Calculated properties

r2SCAN+rVV10 run on hexagonal MoSe2(0001) on tetragonal Ba2SnO4(001) finished: W_sep = 0.416 J/m2, closest atomic contact across the interface = 3.46 Å, interface dipole potential step ΔV = 0.656 eV
r2SCAN+rVV10 run on hexagonal Si3N4(11-20) on TiO2(110) (P42/mnm) finished: W_sep = 2.17 J/m2, closest atomic contact across the interface = 1.65 Å, interface dipole potential step ΔV = 1.51 eV
r2SCAN+rVV10 run on orthorhombic ZrSi(010) on fcc Cu(110), fit 2 finished: W_sep = 2.77 J/m2, closest atomic contact across the interface = 2.33 Å, ΔΦ (ZrSi relative to Cu) = -0.0315 eV
r2SCAN+rVV10 run on B1 KF(100) on hexagonal Si3N4(10-10) finished: W_sep = 1.50 J/m2, closest atomic contact across the interface = 1.69 Å, interface dipole potential step ΔV = -3.55 eV
r2SCAN+rVV10 run on cubic SrS(100) on trigonal SrZn2As2(10-11) finished: W_sep = 0.796 J/m2, closest atomic contact across the interface = 2.53 Å, interface dipole potential step ΔV = -1.01 eV
r2SCAN+rVV10 run on cubic PbSe(111) on cubic InP(111)A, fit 4 finished: W_sep = 0.624 J/m2, closest atomic contact across the interface = 2.70 Å, interface dipole potential step ΔV = -0.282 eV
r2SCAN+rVV10 run on hexagonal InN(10-10) on tetragonal LiOH(001) finished: W_sep = 0.97 J/m2, closest atomic contact across the interface = 1.61 Å, interface dipole potential step ΔV = 2.84 eV
r2SCAN+rVV10 run on body-centered cubic Ta(111) on hexagonal MoTe2(0001) (remark: this method failed a lab check: work of separation) finished: W_sep = 1.38 J/m2
r2SCAN+rVV10 run on orthorhombic BaPd(010) on orthorhombic SrCaGe(001) (remark: this method failed a lab check: work of separation) finished: W_sep = 0.74 J/m2
r2SCAN+rVV10 run on Pm-3m PrMg(110) on Im-3m W(110) finished: W_sep = 3.02 J/m2, closest atomic contact across the interface = 2.84 Å, ΔΦ (PrMg relative to W) = -1.43 eV
r2SCAN+rVV10 run on Rh(001) on LaScO3(100) (orthorhombic perovskite structure) (remark: this method failed a lab check: a work of adhesion's change between two substrates) finished: W_sep = 1.94 J/m2, work of adhesion W_ad (at most 2γ_metal) = 1.94 J/m2, Young–Dupré contact angle = 112 deg
r2SCAN+rVV10 run on trigonal PtSe2(0001) on CrSi2-type NbGe2(0001) finished: W_sep = 1.03 J/m2, closest atomic contact across the interface = 2.57 Å, ΔΦ (PtSe2 relative to NbGe2) = 0.648 eV
r2SCAN+rVV10 run on D0a Cu3Al(021) on hexagonal Ba4Ta2O9(0001) (remark: this method failed a lab check: work of separation) finished: W_sep = 0.318 J/m2
r2SCAN+rVV10 run on Ag(001) on an YPO4(100) substrate (remark: this method failed a lab check: a work of adhesion's change between two substrates) finished: W_sep = 0.67 J/m2, work of adhesion W_ad (at most 2γ_metal) = 0.67 J/m2, Young–Dupré contact angle = 119 deg
r2SCAN+rVV10 run on R-3c ZnCO3(10-14) on I-42d CuBSe2(110) finished: W_sep = 0.716 J/m2, closest atomic contact across the interface = 1.45 Å, interface dipole potential step ΔV = -0.409 eV
r2SCAN+rVV10 run on tetragonal ZnGeP2(110) on γ-Sr2GeSe4(100) finished: W_sep = 0.64 J/m2, closest atomic contact across the interface = 2.46 Å, interface dipole potential step ΔV = 1.62 eV
r2SCAN+rVV10 run on hexagonal BN(0001) on hexagonal GaN(0001)A finished: W_sep = 0.580 J/m2, closest atomic contact across the interface = 1.58 Å, interface dipole potential step ΔV = 0.748 eV
r2SCAN+rVV10 run on monoclinic ZrS3(001) on cubic GaAs(110) finished: W_sep = 0.26 J/m2, closest atomic contact across the interface = 3.38 Å, interface dipole potential step ΔV = 0.04 eV
r2SCAN+rVV10 run on hexagonal WN(10-10) on rhombohedral Al2O3(11-23), fit 4 (remark: this method failed a lab check: work of separation) finished: W_sep = 0.935 J/m2
r2SCAN+rVV10 run on β-BeO2H2(011) on cubic LiBr(100) finished: W_sep = 0.429 J/m2, closest atomic contact across the interface = 1.89 Å, interface dipole potential step ΔV = -0.708 eV
r2SCAN+rVV10 run on cubic AlAs(110) on tetragonal ZnSnAs2(110), fit 4 finished: W_sep = 0.99 J/m2, minimum atom–atom separation across the interface = 2.40 Å, interfacial dipole shift = 0.00 eV
r2SCAN+rVV10 run on fcc Cu(110) on orthorhombic Ta3S2(010) finished: W_sep = 1.13 J/m2, closest atomic contact across the interface = 2.12 Å, ΔΦ (Cu relative to Ta3S2) = -0.480 eV
r2SCAN+rVV10 run on Sb(0001) on a Ta-terminated ε-TaN-type TaN(0001) substrate finished: W_sep = 3.21 J/m2, work of adhesion W_ad (at most 2γ_metal) = 0.60 J/m2, Young–Dupré contact angle = 0 deg, vertical distance across the interface = 1.85 Å